formula & space group & method & result \\
\hline
Li6Cu9(PO4)8 & P-1 & r²SCAN+U & unit-cell volume 582.5 Å³; number of atoms in the cell 55 \\
MoAs4 & C2/c & r2SCAN meta-GGA & unit-cell volume 395.8 Å³; number of formula units Z 4; volume per atom 19.79 Å³ \\
ThMg15 & P-6m2 & BEEF-vdW & unit-cell volume 389.4 Å³; number of atoms in the cell 16; volume per atom 24.34 Å³ \\
Y2Cu2O2(OH)SeS & R3m & r²SCAN+D4 & unit-cell volume (hexagonal axes, Z = 6) 882.6 Å³ \\
FeBi2SnO6 & P2_1/c & HSE06 hybrid DFT & unit-cell volume 259.0 Å³; number of atoms in the cell 20 \\
LuGa2AlO6 & R3 & DFT (PBE) & unit-cell volume (hexagonal axes, Z = 3) 314.0 Å³; volume per atom 10.47 Å³ \\
LaCu2Ge2 & I4/mmm & DFT (PBEsol) & unit-cell volume 176.0 Å³; number of formula units Z 2 \\
RbF2 & I4/mmm & r2SCAN meta-GGA & unit-cell volume (6 atoms) 112.2 Å³ \\
Ag3Cu2NiSn2 & R3m & r2SCAN meta-GGA & unit-cell volume (hexagonal axes) 390.7 Å³; number of formula units Z 3; volume per atom 16.28 Å³ \\
HfRu3Ga2 & P-3m1 & r2SCAN meta-GGA & unit-cell volume 87.42 Å³; number of formula units Z 1; volume per atom 14.57 Å³ \\
C20H12As4S4 & C2/c & HSE06+D3(BJ) & unit-cell volume 2134 Å³; number of formula units Z 4 \\
IrB2 & Pmmn & DFT (PBEsol) & unit-cell volume (6 atoms) 56.67 Å³; volume per atom 9.445 Å³ \\
CaRh2In5 & Immm & r2SCAN meta-GGA & unit-cell volume 360.0 Å³; number of atoms in the cell 16 \\
CdMg3O4 & Cm & DFT (PBEsol) & unit-cell volume (32 atoms) 412.1 Å³ \\
CuMgBeAlS4 & P2_1 & r2SCAN meta-GGA & unit-cell volume 293.0 Å³; number of formula units Z 2 \\
Al3P2N & P-4m2 & vdW-DF-cx & unit-cell volume 201.4 Å³; number of atoms in the cell 12 \\